trigonal ZrSeS (P3m1, trigonal), carriers: electrons by HSE06 with spin-orbit coupling where it matters, at 300 K → density-of-states mass of the electrons in HSE06 2.06 mₑ
BiMgZnInO6 (R3) by HSE06 with spin-orbit coupling where it matters, at 300 K → density-of-states mass of the electrons in HSE06 0.27 mₑ